1. Sr2FeOsO6 (Fm-3m): r²SCAN + SOC magnetic anisotropy constant 8.52 MJ/m³, magnetic anisotropy energy 3.3 meV per magnetic atom
2. Ag2Pd5Cr (I4/mmm): r²SCAN + SOC magnetic anisotropy constant -0.76 MJ/m³, magnetic anisotropy energy -0.58 meV per magnetic atom
3. CuCo2Ta (I4/mmm): r²SCAN + SOC magnetic anisotropy constant -1.02 MJ/m³, magnetic anisotropy energy -0.16 meV per magnetic atom
4. Sn4ZnV (P4/mcc): r²SCAN + SOC magnetic anisotropy constant -0.28 MJ/m³, magnetic anisotropy energy -0.23 meV per magnetic atom
5. AgMnF4 (I41md): r²SCAN + SOC magnetic anisotropy constant -0.69 MJ/m³, magnetic anisotropy energy -0.37 meV per magnetic atom, spin magnetisation 0.54 T
6. Mo3CrB4 (Amm2): r²SCAN + SOC magnetic anisotropy constant 0.027 MJ/m³, magnetic anisotropy energy 0.013 meV per magnetic atom, spin magnetisation 0.25 T
7. CrAuS2 (R3m): r²SCAN + SOC magnetic anisotropy constant -0.71 MJ/m³, magnetic anisotropy energy -0.32 meV per magnetic atom
8. MgVZn6 (P4/mmm): r²SCAN + SOC magnetic anisotropy constant 0.038 MJ/m³, magnetic anisotropy energy 0.028 meV per magnetic atom
9. Fe5Si (P-3m1): r²SCAN + SOC magnetic anisotropy constant 1.05 MJ/m³, magnetic anisotropy energy 0.090 meV per magnetic atom, magnetic anisotropy field 1.3 T, magnetic hardness parameter 0.55, bound on the energy product 871 kJ/m³, spin magnetisation 2.09 T
10. SrFeN3 (Cmcm): r²SCAN + SOC magnetic anisotropy constant 0.34 MJ/m³, magnetic anisotropy energy 0.15 meV per magnetic atom
11. NiPt4Cu (P4/mmm): r²SCAN + SOC magnetic anisotropy constant -2.44 MJ/m³, magnetic anisotropy energy -1.3 meV per magnetic atom, spin magnetisation 0.27 T
12. Mn2NbO3(PO4) (Cm): r²SCAN + SOC magnetic anisotropy constant 0.19 MJ/m³, magnetic anisotropy energy 0.085 meV per magnetic atom
13. C16H12I2MnN8 (C2/c): r²SCAN + SOC magnetic anisotropy constant 0.078 MJ/m³, magnetic anisotropy energy 0.23 meV per magnetic atom, spin magnetisation 0.12 T
14. PtPd15Fe4 (P4/mmm): r²SCAN + SOC magnetic anisotropy constant -0.21 MJ/m³, magnetic anisotropy energy -0.097 meV per magnetic atom, spin magnetisation 0.76 T
15. C8H2Mn2O6 (R-3): r²SCAN + SOC magnetic anisotropy constant -0.032 MJ/m³, magnetic anisotropy energy -0.046 meV per magnetic atom
16. MnPt6Al (P4/mmm): r²SCAN + SOC magnetic anisotropy constant -0.40 MJ/m³, magnetic anisotropy energy -0.30 meV per magnetic atom, spin magnetisation 0.46 T
17. Al2Pt3Ni3 (Pmmm): r²SCAN + SOC magnetic anisotropy constant 0.44 MJ/m³, magnetic anisotropy energy 0.096 meV per magnetic atom, spin magnetisation 0.20 T
18. WCo8 (I4/mmm): r²SCAN + SOC magnetic anisotropy constant -3.35 MJ/m³, magnetic anisotropy energy -0.27 meV per magnetic atom, spin magnetisation 1.43 T
19. MnAu5Zn (P4/mmm): r²SCAN + SOC magnetic anisotropy constant 0.36 MJ/m³, magnetic anisotropy energy 0.28 meV per magnetic atom
20. Fe8Zr3Y (R3m): r²SCAN + SOC magnetic anisotropy constant 0.029 MJ/m³, magnetic anisotropy energy 0.0042 meV per magnetic atom, magnetic anisotropy field 0.083 T, magnetic hardness parameter 0.22, bound on the energy product 53 kJ/m³, spin magnetisation 0.89 T
21. Sc2FeAl8 (P4/mmm): r²SCAN + SOC magnetic anisotropy constant -0.054 MJ/m³, magnetic anisotropy energy -0.061 meV per magnetic atom
22. ZnNiCoHf (F-43m): r²SCAN + SOC magnetic anisotropy constant 0.71 MJ/m³, magnetic anisotropy energy 0.24 meV per magnetic atom
23. FeBa2N2 (C2/m): r²SCAN + SOC magnetic anisotropy constant 0.31 MJ/m³, magnetic anisotropy energy 0.20 meV per magnetic atom
24. IrMoV2 (P4/mmm): r²SCAN + SOC magnetic anisotropy constant -0.47 MJ/m³, magnetic anisotropy energy -0.054 meV per magnetic atom, spin magnetisation 0.18 T
25. Mo2FeFrO8 (P-3): r²SCAN + SOC magnetic anisotropy constant -0.15 MJ/m³, magnetic anisotropy energy -0.22 meV per magnetic atom
26. Ga5V6 (P63/mmc): r²SCAN + SOC magnetic anisotropy constant 0.16 MJ/m³, magnetic anisotropy energy 0.051 meV per magnetic atom
27. TcRb2Br2Cl4 (I4/mmm): r²SCAN + SOC magnetic anisotropy constant -0.61 MJ/m³, magnetic anisotropy energy -0.96 meV per magnetic atom
28. Ru2CaBa3O9 (P-3m1): r²SCAN + SOC magnetic anisotropy constant 0.25 MJ/m³, magnetic anisotropy energy 0.17 meV per magnetic atom
29. monoclinic FePO4 (P21/c): r²SCAN + SOC magnetic anisotropy constant 0.10 MJ/m³, magnetic anisotropy energy 0.052 meV per magnetic atom
30. BaCrCoP2 (I-4m2): r²SCAN + SOC magnetic anisotropy constant -0.32 MJ/m³, magnetic anisotropy energy -0.095 meV per magnetic atom, spin magnetisation 0.13 T
31. SnNb3Ti4 (P4/mmm): r²SCAN + SOC magnetic anisotropy constant -0.26 MJ/m³, magnetic anisotropy energy -0.057 meV per magnetic atom
32. Y2CrAuC (P4/mmm): r²SCAN + SOC magnetic anisotropy constant -10.1 MJ/m³, magnetic anisotropy energy -6.1 meV per magnetic atom, spin magnetisation 0.31 T